crystal	space group	case	method	remark	result
Hg3Zn4Se7	I-4m2	-	PBEsol	doubtful: the gap is so narrow that the bands may be crossed or inverted	calculated direct gap Eg,dir 0.035 eV
Rh5Co	P-3m1	-0.5% biaxial strain parallel to (0001)	MACE-MPA-0 (machine-learned potential)	-	V/N 13.7 Å³ per atom